Simulation summary

* PbBi2Te4 on PtSTe: r2SCAN+rVV10 with HSE06 band edges (remark: unreliable, as it has next to no gap; this method failed a lab check: barrier for holes) valence band offset Ev(PtSTe) − Ev(PbBi2Te4) 0.522 eV
* WSeTe/ZrS2 heterobilayer: r2SCAN+rVV10 with HSE06 band edges (remark: unreliable, as it has next to no gap; this method failed a lab check: barrier for holes) valence band offset Ev(ZrS2) − Ev(WSeTe) -1.81 eV
* CH/WS2 heterobilayer: r2SCAN+rVV10 with HSE06 band edges (remark: this method failed a lab check: barrier for holes) valence band offset Ev(WS2) − Ev(CH) -0.467 eV
* MgI2 on WS2: r2SCAN+rVV10 with HSE06 band edges (remark: this method failed a lab check: barrier for holes) valence band offset Ev(WS2) − Ev(MgI2) 0.907 eV